Computed values

compound, symmetry, method, remark, result
AgInTe2 (silver indium telluride), R-3m, r2SCAN, -, "unit cell volume (hexagonal axes, 12 atoms) 326.6 Å³"
Mg2Hg2S3Se, R3m, SOGGA, -, volume of the conventional unit cell (hexagonal axes) 589.1 Å³; number of formula units Z 3; volume per atom 24.55 Å³
NbSi (niobium silicide), Cmcm, r2SCAN, -, volume of the conventional unit cell (Z = 4) 122.7 Å³
ScZnInO4 (scandium zinc indium oxide), R3m, MACE-MPA-0 (machine-learned potential), -, "cell volume V (hexagonal axes, 21 atoms) 277.4 Å³"
SrY4Se6 (strontium yttrium selenide), Cmcm, r2SCAN+rVV10, -, unit cell volume 1145 Å³; number of formula units Z 4; volume per atom 26.03 Å³
Ca2SnBi intermetallic, P4/mmm, r2SCAN+rVV10, -, volume of the unit cell (Z = 1) 115.6 Å³
FrKAg2Te2 (francium potassium silver telluride), P-3m1, PBEsol, -, cell volume V (6 atoms) 203.5 Å³
YGaCl6, Fm-3m, revPBE0, -, unit cell volume 1011 Å³; number of formula units Z 4
Au2Al3 intermetallic, P-3m1, PET-MAD-S 1.6 (machine-learned potential), -, unit cell volume 88.22 Å³; number of formula units Z 1
CuNBr, P21/c, r2SCAN+rVV10, -, unit-cell volume 255.5 Å³; number of atoms in the cell 12; volume per atom 21.29 Å³
C10H8As3O6Ta, C2, HSE06+D3, -, unit cell volume (Z = 2) 782.2 Å³
BaLu2Se3 (barium lutetium selenide), P-3m1, r2SCAN, -, unit-cell volume (6 atoms) 155.0 Å³
ZnIn2Te4 (zinc indium telluride), I-4, revPBE, -, unit-cell volume (14 atoms) 514.6 Å³; volume per atom 36.76 Å³
Si, P43212, AM05, -, unit cell volume 212.2 Å³; number of atoms in the cell 12
Li3Ga2N3 (lithium gallium nitride), R-3m, HSE06, -, "unit cell volume (hexagonal axes, Z = 3) 253.7 Å³; volume per atom 10.57 Å³"
NpO3F2, C2/m, r2SCAN+rVV10, -, unit cell volume 397.0 Å³; number of atoms in the cell 24
BaPtTeS6, P312, r2SCAN, -, unit cell volume 238.8 Å³; number of atoms in the cell 9
Mo4S6SeTe, Pm, GFN1-xTB (tight binding), doubtful: it relaxed to a cell whose proportions differ from the given one's by over 8%, cell volume 220.1 Å³; number of formula units Z 1
IrPtNi2Si4 (iridium platinum nickel silicide), Pm, r2SCAN, -, unit cell volume 107.4 Å³; number of formula units Z 1
InMoO4, P-3m1, r2SCAN, -, volume of the unit cell 217.7 Å³; number of formula units Z 2
V2W2C3, C2/m, r2SCAN, -, cell volume V 148.0 Å³; number of formula units Z 2
ordered Hf0.2Zr0.8, I4/m, LDA, -, unit cell volume 214.1 Å³; number of atoms in the cell 10; volume per atom 21.41 Å³
Bi2InSe4Cl, C2/m, r2SCAN, doubtful: it relaxed to a cell whose proportions differ from the given one's by over 8%, unit cell volume (Z = 2) 444.9 Å³; volume per atom 27.80 Å³
TlCu2F8, I422, r2SCAN, -, conventional cell volume 282.5 Å³; number of atoms in the cell 22; volume per atom 12.84 Å³